Computed values

| Formula | Space group | System | Theory | Remark | Result |
|---|---|---|---|---|---|
| AlGa2Sb3 | I-4m2 | Sb_{i} | r²SCAN+rVV10 with HSE06 band edges | - | emission width at 300 K (hole capture at charge -1) 0.18 eV |
| FeLi5F8 | Cmmm | - | HSE06 hybrid DFT | - | sizes of the largest moments within atomic spheres (Fe) 4.09 μB |
| rhombohedral AlBiO3 | R3c | N_{O}, at the allowed chemical potentials that minimize its formation energy | r²SCAN with HSE06 band edges | - | formation energy with Fermi level in mid gap 3.33 eV |
| GaPtNiLa | R3m | - | rev-vdW-DF2 | doubtful | mean Fermi velocity 4.577 10⁵ m/s |